First-principles data

tetragonal WO3 in P4/nmm by r2SCAN+rVV10 => conventional cell volume (8 atoms) 110.9 Å³
C12H18N2S4 in P2_1/c by r2SCAN+rVV10 => volume of the conventional unit cell (Z = 2) 706.3 Å³, volume per atom 9.810 Å³